DFT results

L12 HfAl3 [Pm-3m] | r²SCAN | frequency of the highest phonon mode 345 cm-1 | average phonon wavenumber 228 cm-1 | Debye temperature Θ_D based on the mean phonon frequency ⟨ω⟩ 437 K | largest frequency gap in the phonon band structure 23 cm-1 | vibrational energy at 0 K 42.4 meV atom⁻¹ | constant-volume specific heat capacity at 298 K 0.344 J/g·K
tetragonal As2O5, N replacing O, 8b site (0.02, 0.76, 0.67), in equilibrium with the compound's decomposition products | r²SCAN with HSE06 band edges | formation energy at the VBM for charge state 0 4.24 eV | formation energy at the VBM for charge state -1 6.58 eV